Calculated properties

When Al7GaLa2 (P4mm) is calculated with r²SCAN, the ⟨q_Bader⟩(La) is 1.34 e, the ⟨q_Bader⟩(Ga) is -1.99 e and the ⟨q_Bader⟩(Al) is -0.10 e.